DFT results

Within r2SCAN+U, NaLi3Fe2Ti2P6O24 (space group R3) is found to have a conventional cell volume (hexagonal axes, 114 atoms) of 1347 Å³.

CdInGaSe2Te2 (space group C2) was studied in PBEsol, where its unit cell volume (Z = 2) equals 422.4 Å³.

Within HSE06+D3, MgCu2SiSe2S2 (space group Pmn2_1) is found to have a volume of the conventional unit cell of 313.9 Å³ and a number of atoms in the cell of 16.

Within TM, AgLiSO4 (space group I-4) is found to have a unit-cell volume (14 atoms) of 191.6 Å³.

Cs3P2BrCl8 (space group C2/m) was studied in r2SCAN, where its cell volume V (Z = 2) equals 866.1 Å³.

Within HSE06, Pb3CdSe2Te2 (space group R3m) is found to have a unit cell volume (hexagonal axes) of 948.6 Å³ and a number of atoms in the cell of 24.

Within r2SCAN+rVV10, BaSi7 (space group C2/m) is found to have a unit-cell volume (32 atoms) of 635.5 Å³ and a volume per atom of 19.86 Å³.

BiTl3Li (space group I4mm) was studied in r2SCAN+rVV10, where its unit cell volume (Z = 2) equals 265.8 Å³.

Within rVV10, carbon ditelluride (space group P4_2/mnm) is found to have a cell volume of 210.3 Å³, a number of atoms in the cell of 6 and a volume per atom of 35.06 Å³.

SnAg2Au (space group P-6m2) was studied in SevenNet-l3i5 (machine-learned potential), where its unit cell volume equals 90.38 Å³ and its number of atoms in the cell equals 4.

Within r2SCAN, Mo3Pb2O8 (space group R3m) is found to have a unit cell volume (hexagonal axes, 39 atoms) of 578.4 Å³.

Within PET-OMAD-S (machine-learned potential), La2Mg2Sb2N (space group I4/mmm) is found to have a volume of the unit cell of 326.8 Å³ and a number of formula units Z of 2.

Within r2SCAN, Pt3ZnO6 (space group Cmmm) is found to have a volume of the unit cell of 224.2 Å³ and a number of formula units Z of 2.

Hf2Ge (space group I4/mcm) was studied in r2SCAN+rVV10, where its cell volume equals 228.1 Å³ and its number of atoms in the cell equals 12.

BaZnGaF7 (space group P21/c) was studied in r2SCAN, where its cell volume (Z = 4) equals 524.0 Å³.

ZnHf5 (space group P-62m) was studied in HSE06, where its cell volume V equals 128.9 Å³ and its number of atoms in the cell equals 6.